{"compound": "AuSb4Te7", "space_group": "P-3m1", "method": "r2SCAN+rVV10", "mean Bader basin volume (Au) [Å³]": 23.0, "mean Bader basin volume (Sb) [Å³]": 25.5, "mean Bader basin volume (Te) [Å³]": 35.3}